{"formula": "Ba4HfAs4", "sg": "P42/nmc", "case": "T/K = 600", "xc": "r2SCAN+rVV10", "size of cubic forces relative to harmonic forces in per cent for classical thermal motion": 27, "four-phonon share of heat-carrying phonon scattering in per cent": 12, "wave-like tunneling share of κL in percent": 24}
{"formula": "La6Al2GeS14", "sg": "P3", "case": "T/K = 300", "xc": "r2SCAN", "size of cubic forces relative to harmonic forces in per cent for classical thermal motion": 17, "four-phonon share of heat-carrying phonon scattering in per cent": 6, "wave-like tunneling share of κL in percent": 13}
{"formula": "Mg6ZnVO8", "sg": "P4/mmm", "case": "T/K = 300", "xc": "r2SCAN+U", "size of cubic forces relative to harmonic forces in per cent for classical thermal motion": 14, "four-phonon share of heat-carrying phonon scattering in per cent": 6}
{"formula": "CuAu-ordered Ga0.5Al0.5N", "sg": "P-4m2", "case": "T/K = 600", "xc": "r2SCAN", "size of cubic forces relative to harmonic forces in per cent for classical thermal motion": 18, "four-phonon share of heat-carrying phonon scattering in per cent": 5, "wave-like tunneling share of κL in percent": 0.00}